Calculated properties

Mg2FeRh4Ge (P4/mmm) by r2SCAN -> relative change in magnetic moment per unit volumetric strain, (dM/M)/(dV/V) 0.32, bulk modulus B 179 GPa
Co4RuGa5 (P4/mmm) by r2SCAN -> relative change in magnetic moment per unit volumetric strain, (dM/M)/(dV/V) 4.19, bulk modulus B 177 GPa
La2MnPt3Sb4 (P-4m2) by r2SCAN -> relative change in magnetic moment per unit volumetric strain, (dM/M)/(dV/V) 0.46, bulk modulus B 103 GPa
Zr3Ti2Pt3 (P63/mcm) by r2SCAN -> relative change in magnetic moment per unit volumetric strain, (dM/M)/(dV/V) 3.28, bulk modulus B 162 GPa
NiPd2Ag (P4/mmm) by r2SCAN -> relative change in magnetic moment per unit volumetric strain, (dM/M)/(dV/V) 0.50, bulk modulus B 156 GPa
FeNi8 (I4/mmm) by r2SCAN -> relative change in magnetic moment per unit volumetric strain, (dM/M)/(dV/V) 0.43, bulk modulus B 221 GPa
Y4GeBi2 (I-42d) by r²SCAN+rVV10 -> relative change in magnetic moment per unit volumetric strain, (dM/M)/(dV/V) 0.39, bulk modulus B 65.3 GPa
SrIrCu (Imma) by r2SCAN -> relative change in magnetic moment per unit volumetric strain, (dM/M)/(dV/V) 3.60, bulk modulus B 101 GPa
ScFeRu4Ga2 (P4/mmm) by r2SCAN -> relative change in magnetic moment per unit volumetric strain, (dM/M)/(dV/V) 0.94, bulk modulus B 208 GPa
Sc6Rh2In (Immm) by r2SCAN -> relative change in magnetic moment per unit volumetric strain, (dM/M)/(dV/V) -2.21, bulk modulus B 81.5 GPa
FeV3S6 (P6_322) by r2SCAN -> relative change in magnetic moment per unit volumetric strain, (dM/M)/(dV/V) 3.43, bulk modulus B 58.6 GPa
La4GaSi3 (Pmm2) by r2SCAN -> relative change in magnetic moment per unit volumetric strain, (dM/M)/(dV/V) 0.41, bulk modulus B 64.2 GPa
Fe6GeSi (P4/mmm) by r2SCAN -> relative change in magnetic moment per unit volumetric strain, (dM/M)/(dV/V) 0.62, bulk modulus B 173 GPa
FePdPtAu (P4mm) by r2SCAN -> relative change in magnetic moment per unit volumetric strain, (dM/M)/(dV/V) 0.19, bulk modulus B 183 GPa
CaSc2Mg (P4mm) by r2SCAN -> relative change in magnetic moment per unit volumetric strain, (dM/M)/(dV/V) 0.39, bulk modulus B 38.0 GPa
La6FeGe2 (P-62m) by r2SCAN -> relative change in magnetic moment per unit volumetric strain, (dM/M)/(dV/V) 1.23, bulk modulus B 47.8 GPa
CrNb4S8 (P63/mmc) by r2SCAN -> relative change in magnetic moment per unit volumetric strain, (dM/M)/(dV/V) 1.34, bulk modulus B 79.8 GPa
Sc2Mn2Si2C (C2/m) by r2SCAN -> relative change in magnetic moment per unit volumetric strain, (dM/M)/(dV/V) 2.33, bulk modulus B 135 GPa
Ni2Pd13 (P-1) by r2SCAN -> relative change in magnetic moment per unit volumetric strain, (dM/M)/(dV/V) 0.15, bulk modulus B 180 GPa
Ti4CrIn3 (P4/mmm) by r2SCAN -> relative change in magnetic moment per unit volumetric strain, (dM/M)/(dV/V) 3.52, bulk modulus B 109 GPa
V5Mo4Fe (P4/mmm) by r2SCAN -> relative change in magnetic moment per unit volumetric strain, (dM/M)/(dV/V) 3.24, bulk modulus B 209 GPa
BaCoSi (P4/nmm) by r²SCAN+rVV10 -> relative change in magnetic moment per unit volumetric strain, (dM/M)/(dV/V) -2.35, bulk modulus B 28.7 GPa
CoRuIr2 (P4/mmm) by r2SCAN -> relative change in magnetic moment per unit volumetric strain, (dM/M)/(dV/V) 1.84, bulk modulus B 309 GPa
TiTaCr (Imma) by r2SCAN -> relative change in magnetic moment per unit volumetric strain, (dM/M)/(dV/V) 6.06, bulk modulus B 128 GPa